DFT results

formula  space group  theory  result
orthorhombic MoCrBr2Cl4  Fdd2, orthorhombic  r2SCAN+U+rVV10  unit-cell volume 1620 Å³; number of atoms in the cell 64
cubic Ir4ZrHf  F-43m, cubic  r²SCAN  conventional cell volume 400.2 Å³; number of atoms in the cell 24